When ordered Cd0.5Zn0.5Se2C2N2 (I-4) is calculated with r2SCAN meta-GGA, the cell volume (28 atoms) is 618.0 Å³.
We ran r2SCAN meta-GGA on Y4Co2NiGa (Pmm2) and found that its cell volume (8 atoms) is 166.5 Å³.
When beryllium (P63/mmc) is calculated with r2SCAN+D4, the cell volume (2 atoms) is 15.70 Å³.
When Ga3SiCPN2 (Pm) is calculated with MS-B86bl, the cell volume is 104.6 Å³ and the number of formula units Z is 1.